DFT results

r²SCAN+SOC gives BiScSe3 [P21/m, monoclinic] (remark: The undoped crystal's own electrons and holes change the coefficient by 10 μV/K or more up to 10¹⁸ per cm³ at 600 K and up to 10¹⁹ at 900 K, and the second set's often at heavier doping and lower temperature too. Those values hang on the gap, and on giving electrons and holes the same relaxation time. r2SCAN usually makes a gap too narrow. HSE06 gives these bands a gap of 0.84 eV) an intrinsic S at room temperature along the principal axis with the smallest σ of 405 μV K⁻¹, an intrinsic S at T = 600 K along the principal axis with the smallest σ of 309 μV K⁻¹ and an intrinsic S at T = 900 K along the principal axis with the smallest σ of 306 μV K⁻¹.

r²SCAN predicts that NbVPd4 [Pmmm] (remark: metallic, and in good metals electrons carry most of the heat) has a B/G of 2.50, a speed of longitudinal sound waves of 5.30 km s⁻¹, a transverse wave speed cT of 2.71 km s⁻¹, an average sound velocity of 3.03 km s⁻¹, a Debye temperature of 366 K and a κph,min of 0.98 W m⁻¹ K⁻¹.

r²SCAN+rVV10 gives C15H6F4INO [P21] a density-of-states mass of conduction electrons of 9.6 mₑ, an effective density of states in the conduction band at room temperature of 7.4e+20 cm^-3, a spacing of the two lowest CBs of 0.00 eV, an effective mass of a hole (m*h) of 11 mₑ, a hole DOS mass mdh of 11 mₑ and a 300 K effective density of valence-band states NV of 8.6e+20 cm^-3.

r²SCAN gives ordered Mg0.25Cd0.5Hg0.25Se [I-42m, tetragonal] a ρ_calc of 5.609 g cm⁻³, a mean NN distance of 2.608 Å, a unit cell dimension a of 6.089 Å, a lattice parameter c of 12.23 Å and a ⟨d⟩ from the Se site to its 4 NNs of 2.641 Å.

SevenNet-0 (machine-learned potential) predicts that Zr3IrCoNiAl3 [P-6] (+3.6% biaxial strain in the (0001) plane, other dimensions held) has a strain energy of 33.33 meV/atom and an average in-plane stress (tensile positive) of 8.374 GPa.

MACE-MPA-0 (machine-learned potential) gives AgNiIn2 [P-6m2] a formation energy from the elements of 0.1 eV/atom.

HSE06+SOC gives electrons in NaSCN [Pnma] an absolute Seebeck coefficient S(T = 300 K) at doping level N = 1e+18 cm⁻³ of -646 μV K⁻¹, an absolute Seebeck coefficient S(T = 300 K) at doping level N = 1e+19 cm⁻³ of -449 μV K⁻¹, an absolute Seebeck coefficient S(T = 300 K) at doping level N = 1e+20 cm⁻³ of -258 μV K⁻¹ and an absolute Seebeck coefficient S(T = 300 K) at doping level N = 1e+21 cm⁻³ of -100 μV K⁻¹.

r²SCAN predicts that CrRh5Zn2 [I4/mmm, tetragonal] has a Curie point Tc of 398 K, a magnetic transition temperature from mean-field theory (MFT) of 518 K, a Curie-Weiss temperature θCW of 518 K and a magnon bandwidth W of 239 meV.